* AgLiNa2Se2 (Ibam, #72): r²SCAN electron density-of-states effective mass 0.21 m_0, effective density of states at the conduction band edge at 300 K 2.5e+18 cm^-3, splitting between the lowest and second-lowest conduction bands 1.86 eV, hole effective mass m_h* 0.69 m_0, valence-band density-of-states effective mass 0.78 m_0, 300 K effective density of valence-band states N_V 1.7e+19 cm^-3
* InZnON (Pca21, #29): r²SCAN E_form -0.83 eV per atom
* Ta3NbAs4O4 (P1): r²SCAN+rVV10 density of states within about 0.4 eV of the Fermi energy 0.334 states/eV per atom
* Mo2EuNaO8 (I-4, #82): r²SCAN hull distance 0.0 meV per atom, cohesive energy 5.58 eV per atom, D_calc 5.29 g/cm³
* SiP4H8 (P21/c, #14): r²SCAN+rVV10 ratio of bulk to shear moduli (K/G) 1.78, longitudinal elastic wave velocity (v_l) 3.02 km s⁻¹, transverse sound velocity 1.71 km s⁻¹, v_m 1.90 km s⁻¹, Debye temperature T_D 232 K, minimal lattice thermal conductivity (k_min) 0.60 W/(m·K)
* Ca4BiTeSBr (I-4m2): GGA-PBEsol (remark: doubtful) directionally averaged hole effective mass (harmonic mean) 0.404 m_0
* Cd2HgZnS4 (Pmm2): GGA-PBEsol (remark: doubtful) ε_∞ (isotropic average) 7.416, static refractive index n(0) averaged over directions 2.723
* YSrBa2Se4 (P2/m, #10): r²SCAN+rVV10 real part of the relative permittivity at 633 nm 2.9, Im(ε) at 633 nm 0.34
* Pb3RaSe4 (Cmmm, #65): HSE theoretical bandgap 1.30 eV
* Zn2Zr3Hf (P4/mmm, #123): r²SCAN C11 159 GPa, C12 60.3 GPa, C13 100 GPa, C33 117 GPa, C44 78.7 GPa, C66 44.8 GPa
* Mo2N (R-3m), at 2 GPa: r²SCAN lowest q = 0 optical phonon frequency ν_opt (minus sign if imaginary) 130.1 cm⁻¹
* 3R-TaSe2: r²SCAN+rVV10 in-plane (ab) electron effective mass 1.4 m_0, electron effective mass along [001] 12 m_0
* RhRuO4 (Cmmm): r²SCAN real part of the relative permittivity at 633 nm 0.40, Im(ε) at 633 nm 6.8
* zircon-type ZrSiO4: HSE theoretical bandgap 6.45 eV [expt.: band gap 6.5 eV (body-centred tetragonal, approximate)]
* a-SiO2/Pd interface: r²SCAN with HSE06 band edges (remark: a learned potential made the glass; doubtful) φ_Bp 4.411 eV
* C10H28Cl4N4O4 (P-1, #2): r²SCAN+rVV10 nitrogen 2p occupation number per atom 3.3, mean energy of the filled nitrogen 2p states measured from the valence band edge -7.76 eV, chlorine 3p occupation number per atom 5.7, mean energy of the filled chlorine 3p states measured from the valence band edge -0.47 eV
* ThB6 (Pm-3m): r²SCAN EFG tensor eigenvalue V_zz for Th 0.00 ×10²¹ V/m², EFG tensor eigenvalue V_zz for B -0.91 ×10²¹ V/m², asymmetry parameter η of the B EFG tensor 0.00, B NQCC (absolute value) 0.891 MHz, highest NQR transition frequency for B 0.446 MHz
* Mo2VHfN2 (Amm2, #38), using the TiVMo2N2 cell parameters: HISS density of states within about 0.2 eV of the Fermi energy 0.403 states/eV per atom
* Pt4MoV (Pmmm, #47): r²SCAN smallest platinum–platinum separation d_min 2.68 Å, distance between the nearest vanadium and platinum atoms 2.74 Å, smallest molybdenum–molybdenum separation d_min 2.75 Å
* Pd2Ta3S6 (P63/mmc, #194): r²SCAN magnetic moment per atom 0.00 μB per atom
* CuBiO3 (Pnma, #62): r²SCAN+SOC (remark: The undoped crystal's own electrons and holes change the coefficient by 10 μV/K or more up to 10¹⁸ per cm³ at 600 K and up to 10²⁰ at 900 K, and the second set's often at heavier doping and lower temperature too. Those values, of which some even have their sign reversed, hang on the gap, and on giving electrons and holes the same relaxation time. r2SCAN usually makes a gap too narrow) thermoelectric power of the undoped crystal at 600 K -143 μV K⁻¹, thermoelectric power of the undoped crystal at 900 K -70 μV K⁻¹
* TlAcGeS4 (P21/m): r²SCAN+rVV10 electron density-of-states effective mass 0.60 m_0, effective density of states at the conduction band edge at 300 K 1.2e+19 cm^-3, splitting between the lowest and second-lowest conduction bands 0.71 eV, hole effective mass m_h* 0.80 m_0, valence-band density-of-states effective mass 2.6 m_0, 300 K effective density of valence-band states N_V 1.1e+20 cm^-3
* Pd3Sc4Ge (R-3m, #166): r²SCAN EFG tensor eigenvalue V_zz for Ge -0.82 ×10²¹ V/m², asymmetry parameter η of the Ge EFG tensor 0.00, Ge NQCC (absolute value) 3.87 MHz, highest NQR transition frequency for Ge 0.645 MHz
* Zn3PtCa4 (Pmm2, #25): r²SCAN interband imaginary permittivity ε″ at 3 eV 4.7, interband imaginary permittivity ε″ at 5 eV 3.6